Q: What does DFT-HSE06 give for trigonal Cs₂CeF₆ in P-3m1, #164?
A: The calculated band gap is 5.46 eV.

Task: estimate the DFT-r2SCAN result for tetragonal La₂Pd₂O₅ in P4₂/m, #84 (T/K = 600).
Answer: κL,a 3.6 W/mK, lattice thermal conductivity along the b axis 3.6 W/mK and lattice thermal conductivity along [001] 5.2 W/mK

Task: estimate the DFT-r2SCAN result for monoclinic Cu₂CdSiTe₂S₂ in C2, #5.
Answer: K0 65 GPa

Task: estimate the DFT-r2SCAN result for monoclinic Ca₂AlRhO₆ in C2/m, #12.
Answer: Fermi-level DOS projected onto Ca 3d orbitals (per eV per Ca atom) 0.039, Fermi-level DOS projected onto Al 3p orbitals (per eV per Al atom) 0.027, Fermi-level DOS projected onto Rh 4d orbitals (per eV per Rh atom) 1.56 and Fermi-level DOS projected onto O 2p orbitals (per eV per O atom) 0.25